orthorhombic BiGaO4 [Cmmm, #65] was studied in DFT-r2SCAN, where its volume of the unit cell (12 atoms) equals 141.0 Å³.